Simulation summary

monoclinic Pd2Zr3Si4 (C2/m)
functional: r2SCAN meta-GGA
formation energy: -0.87 eV per atom